Calculated properties

At the r2SCAN+U level, ScWO4 in Cm, No. 8 shows a unit cell volume (24 atoms) of 281.8 Å³.